compound & symmetry & system & method & remark & result & observed \\
\hline
GaN & R3m & on the lattice of AlN & r2SCAN meta-GGA & - & lowest zone-center optical phonon frequency (negative if imaginary) 87.85 cm-1; mean electronic dielectric constant ε_∞ 5.136; directionally averaged long-wavelength refractive index 2.266; n_e − n_o 0.009 & unstrained GaN (P63mc): electronic permittivity 5.35; unstrained GaN (hexagonal, P63mc): refractive index 2.4 \\
mazorite (Ba3(PO4)2) & - & Y(Ba), site at 0 0 0, multiplicity 3, Wyckoff letter a & HSE06 hybrid DFT & - & (+/0) defect level above the top of the valence band 5.90 eV; (+/0) defect level below the bottom of the conduction band 1.10 eV; (0/-) defect level above the top of the valence band 5.92 eV; (0/-) defect level below the bottom of the conduction band 1.08 eV; (-/3-) defect level above the top of the valence band 5.97 eV; (-/3-) defect level below the bottom of the conduction band 1.03 eV & - \\
In3GaNAs3 & R3m, rhombohedral & - & MS1 & - & volume 24 Å^3/atom & - \\
MgHg2CdTe4 & I-42m, tetragonal & Zn(i) & the study of a defect (r2SCAN+rVV10, against HSE06's band edges) & - & energy of formation of the defect with the Fermi energy at the gap centre, in the growth limit that favours it 1.06 eV; interstitial formation energy at mid-gap (elemental reference) 0.32 eV & - \\
Ca2Pd3Sb4 & I4/mmm, tetragonal & - & r2SCAN meta-GGA & - & number of electrons in occupied 4d states per Pd atom 9.4; centre of gravity of the occupied Pd 4d states with respect to the Fermi energy -3.35 eV; number of electrons in occupied 5s states per Sb atom 1.7; centre of gravity of the occupied Sb 5s states with respect to the Fermi energy -9.52 eV; number of electrons in occupied 5p states per Sb atom 3.7; centre of gravity of the occupied Sb 5p states with respect to the Fermi energy -3.17 eV & - \\
In2AlBAs4 & Amm2, orthorhombic & - & PET-OMat-S (machine-learned potential) & - & incompressibility 62 GPa & - \\
Ag2ZnAlTe4 & Ama2, orthorhombic & - & r2SCAN+SOC & doubtful: it includes the strain energy of another functional's geometry & relative energy vs. I-4 ordering 13.99 meV per atom & - \\
Au2Sn (110) & I4/mmm, tetragonal & t_film = 13.1 Å & DFT (PBEsol) & - & surface formation energy 0.6 J/m^2 & - \\
CaAgGa & Pnma & - & r2SCAN meta-GGA & - & imaginary part of the dielectric constant due to interband transitions at 3 eV 6.4; imaginary part of the dielectric constant due to interband transitions at 5 eV 4.4 & - \\
Au5In & R32, rhombohedral & - & r2SCAN meta-GGA & - & Re ε_r at 633 nm wavelength -18; imaginary part of the dielectric constant at a wavelength of 633 nm 7.3 & - \\
Ca2ZrSi4O12 & P2_1/m, monoclinic & - & r2SCAN meta-GGA & - & largest ω_LO among the polar modes 1199 cm-1 & - \\
SrZrSe3 & Pnma, orthorhombic & - & strained cells' stresses (r2SCAN+rVV10) & - & longitudinal elastic modulus (AMSET input) 92 GPa & - \\